Q: What does MACE-MPA-0 (machine-learned potential) give for trigonal MgYZnGe2 (magnesium yttrium zinc germanide) (P3m1) (remark: without LO-TO splitting)?
A: The ω_max(Γ) is 250 1/cm.

Task: estimate the r2SCAN+U+rVV10 result for trigonal TlNiInCl6 (thallium nickel indium chloride) (P312).
Answer: enthalpy of formation -1.20 eV/atom